formula; functional; shift of the vacuum level caused by the 2D overlayer [eV]
Cd(10-10)/1L-MoSe2 junction; r2SCAN+rVV10; 0.205